Calculated properties

With r2SCAN+rVV10, we obtain for CoMn$_{3}$Si (space group Cmcm) a cell volume of 244.6 Å³ and a number of formula units Z of 4.
Calculations on Al$_{2}$InAs$_{3}$ (space group I-4m2) with DFT (PBEsol) yield a cell volume V (Z = 2) of 294.4 Å³.
Calculations on CuAlTe2 (space group I-42d) with PBE0 yield a conventional cell volume (Z = 4) of 442.5 Å³.
Calculations on magnesium nickel hydride (Mg$_{2}$NiH$_{4}$) (space group C2/m) with r2SCAN meta-GGA yield a cell volume (28 atoms) of 258.2 Å³.